{"compound": "ordered SnS0.25Se0.25Te0.5", "space_group": "R3m, #160", "system": "+3.6% (11-20) biaxial strain", "method": "DFT-PBEsol", "remark": "doubtful: the cells may differ in a second way, such as a distortion that only some of them made, so their differences needn't come from the stated change", "lowest optical phonon at the zone centre (negative if imaginary) [cm⁻¹]": 40.19}
{"compound": "half-Heusler ScPtSb", "space_group": "F-43m", "system": "-1% biaxial strain in the (110) plane", "method": "DFT-r2SCAN", "lowest optical phonon at the zone centre (negative if imaginary) [cm⁻¹]": 154.1, "mean lattice thermal conductivity at 300 K [W/(m K)]": 12.95, "mean lattice thermal conductivity at 300 K with a single isotope of each element [W/(m K)]": 13.04}